Simulation summary

When CdPbSSe [R3m, #160] is calculated with LDA, the unit cell volume (hexagonal axes) is 712.5 Å³, the number of atoms in the cell is 24 and the volume per atom is 29.69 Å³.
When Na4Pt4Al5 [I4/mmm, #139] is calculated with r2SCAN, the unit cell volume (26 atoms) is 593.3 Å³ and the volume per atom is 22.82 Å³.
When Rh is calculated with PET-OMAD-S (machine-learned potential), the unit cell volume is 53.91 Å³, the number of atoms in the cell is 4 and the volume per atom is 13.48 Å³.
When alpha-SnO is calculated with HSE06+D3, the unit cell volume is 65.72 Å³ and the number of atoms in the cell is 4.
When Au2PdIn [I4/mmm, #139] is calculated with MS1, the unit cell volume (8 atoms) is 136.5 Å³.
We ran r2SCAN on Ra2YBiO6 [Fm-3m] and found that its unit cell volume (Z = 4) is 656.0 Å³.
We ran r2SCAN on Fr4AgBr3 [Cmmm] and found that its unit cell volume (Z = 2) is 851.0 Å³.
We ran PET-OMat-S (machine-learned potential) on W4Ni3 [P6/mmm, #191] and found that its unit cell volume (7 atoms) is 96.01 Å³ and its volume per atom is 13.72 Å³.
We ran r2SCAN on CuFe2(CN)3 [Cmc21, #36] and found that its unit cell volume is 411.1 Å³ and its number of atoms in the cell is 36.
When NiAs-type PdTe is calculated with PBE, the unit cell volume is 90.25 Å³, the number of formula units Z is 2 and the volume per atom is 22.56 Å³.
When IrNiCuAl3 [Cmcm] is calculated with LDA, the unit cell volume is 304.9 Å³ and the number of formula units Z is 4.
When BaPd2SnP [P4/nmm, #129] is calculated with r2SCAN, the unit cell volume (Z = 2) is 214.8 Å³.
When V2Pt [Fmmm] is calculated with r2SCAN, the unit cell volume is 167.4 Å³, the number of formula units Z is 4 and the volume per atom is 13.95 Å³.
We ran MEAM (force field) on Co3Pd [Imm2, #44] and found that its unit cell volume (8 atoms) is 99.07 Å³ and its volume per atom is 12.38 Å³.
We ran PBEsol+SOC on UCo4Sn [F-43m, #216] and found that its unit cell volume is 322.8 Å³, its number of atoms in the cell is 24 and its volume per atom is 13.45 Å³.
We ran LDA on Fe2CoSn3 [Cmmm, #65] and found that its unit cell volume is 196.0 Å³ and its number of atoms in the cell is 12.
We ran HISS on W3Ni2 [C2/m, #12] and found that its unit cell volume (Z = 2) is 134.7 Å³ and its volume per atom is 13.47 Å³.
We ran r2SCAN+rVV10 on Th2COF2 [P2/m, #10] and found that its unit cell volume (Z = 2) is 190.6 Å³.
We ran LDA on Zr2Ta2Au [I4/mmm, #139] and found that its unit cell volume (10 atoms) is 186.8 Å³ and its volume per atom is 18.68 Å³.
When TiC [P63mc, #186] is calculated with r2SCAN, the unit cell volume (Z = 6) is 133.7 Å³ and the volume per atom is 11.14 Å³.
We ran HISS on SnGeAs2 [I-42d, #122] (remark: doubtful: it relaxed to a cell whose proportions differ from the given one's by over 8%) and found that its unit cell volume is 402.1 Å³ and its number of atoms in the cell is 16.
We ran LDA on brucite-type MnH2O2 (remark: not the ground state) and found that its unit cell volume is 40.69 Å³ and its number of formula units Z is 1.
We ran rev-vdW-DF2 on Ti2Te2P [R-3m, #166] and found that its unit cell volume (hexagonal axes) is 325.7 Å³ and its number of formula units Z is 3.
We ran r2SCAN on Mg5Zn3WSi3O17 [P1, #1] and found that its unit cell volume is 319.0 Å³ and its number of formula units Z is 1.